Computed values

HfGe2SiO8 (C2/m, no. 12), tin at the germanium position (Sn_Ge), sublattice concentration 1/4
functional: PBEsol
substitution energy: 0.3 eV

Pb7S3Se3Te (Cm), Na substituting for Pb (site 2 of 7), 1 in 21
functional: r2SCAN
substitution energy: -0.6 eV

Mg3Cd2HgS6 (Cm), Ga substituting for Cd (site 2 of 2), 1 in 6
functional: HSE06
remark: doubtful: it includes the strain energy of another functional's geometry
substitution energy: 1.2 eV

Ga2ZnO4 (Imma, no. 74), magnesium at the zinc position (Mg_Zn), sublattice concentration 1/4
functional: PET-MAD-S 1.6 (machine-learned potential)
substitution energy: -3.0 eV

RhYBC (P4/nmm, no. 129), nitrogen at the carbon position (N_C), sublattice concentration 1/8
functional: HSE06
substitution energy: -3.1 eV

InCdAgSe3 (Cm, no. 8), gold at the cadmium position (Au_Cd), sublattice concentration 1/6
functional: r2SCAN
remark: doubtful
substitution energy: 1.9 eV

In3P2As (P-4m2, no. 115), tin at the indium position (Sn_In) (site 2 of 3), sublattice concentration 1/24
functional: LDA
remark: doubtful: it includes the strain energy of another functional's geometry
substitution energy: 0.9 eV

Ba2TiSnO6 (Amm2), Sr substituting for Ba, 1 in 6
functional: HSE06
remark: doubtful: it includes the strain energy of another functional's geometry
substitution energy: 0.0 eV

tetragonal CdCu2GeSe4, lithium at the cadmium position (Li_Cd), sublattice concentration 1/4
functional: r2SCAN-L
remark: doubtful: it includes the strain energy of another functional's geometry
substitution energy: -0.9 eV

CdI2-type TiTe2, bismuth at the titanium position (Bi_Ti), sublattice concentration 1/9
functional: r2SCAN+D3(BJ)
substitution energy: 2.8 eV

Nb2MoCN2 (P3m1), Pb substituting for Nb (next to 3 C and 3 N), 1 in 8
functional: r2SCAN-L
remark: doubtful: it includes the strain energy of another functional's geometry
substitution energy: 6.4 eV

pyrite-type PdN2, iridium at the palladium position (Ir_Pd), sublattice concentration 1/16
functional: r2SCAN
remark: doubtful
substitution energy: 0.5 eV